According to PBEsol+DMFT, niobium aluminum nitride (NbAlN2) (P3m1) has an electronic heat capacity coefficient γ of 4.984 mJ/(mol K²).

According to PBEsol+DMFT, cherepanovite (rhodium monoarsenide) (RhAs) (-1.6% [001] uniaxial strain) has an electronic heat capacity coefficient γ of 2.088 mJ/(mol K²).

According to PBEsol+DMFT, Co2NiSi3P6 (C2) (-2.4% (010) biaxial strain) has an electronic heat capacity coefficient γ of 15.19 mJ/(mol K²).

At the PBEsol+DMFT level, intermetallic Ca4Co (Pm-3m) shows an electronic heat capacity coefficient γ of 15.450 mJ/(mol K²).

At the PBEsol+DMFT level, CoTeI (Pmmn) (+1.6% [100] uniaxial strain) shows an electronic heat capacity coefficient γ of 3.783 mJ/(mol K²).

According to PBEsol+DMFT, intermetallic CoPd2Pt2Ni4 (Imm2) has an electronic heat capacity coefficient γ of 153.00 mJ/(mol K²).

At the PBEsol+DMFT level, vanadium iridium carbide (V2IrC) (R-3m) shows an electronic heat capacity coefficient γ of 8.888 mJ/(mol K²).

According to PBEsol+DMFT, Zr2MoPd (P4/mmm) has an electronic heat capacity coefficient γ of 6.604 mJ/(mol K²).

At the PBEsol+DMFT level, a (001) film of ZrTiSi (about 7 Å thick (on the ordered crystal's own axes)) shows an electronic heat capacity coefficient γ of 9.033 mJ/(mol K²).

According to PBEsol+DMFT, intermetallic HfTaNbRu3 (P4mm) has an electronic heat capacity coefficient γ of 14.700 mJ/(mol K²).

According to PBEsol+DMFT, Pd2Pt3Ni2 (I4mm) has an electronic heat capacity coefficient γ of 47.852 mJ/(mol K²).

At the PBEsol+DMFT level, vanadium ditelluride (VTe2) (R3m) shows an electronic heat capacity coefficient γ of 19.323 mJ/(mol K²).

At the PBEsol+DMFT level, intermetallic Ta5WCo4 (P4/mmm) shows an electronic heat capacity coefficient γ of 39.38 mJ/(mol K²).

At the PBEsol+DMFT level, the intermetallic Ni2Cu(001) surface (C2/c) (t_film = 6.1 Å) shows an electronic heat capacity coefficient γ of 62.97 mJ/(mol K²).

According to PBEsol+DMFT, intermetallic Ti2Cd (C2/m) has an electronic heat capacity coefficient γ of 6.954 mJ/(mol K²).

At the PBEsol+DMFT level, intermetallic Ru3RhCo3 (R3m) shows an electronic heat capacity coefficient γ of 43.029 mJ/(mol K²).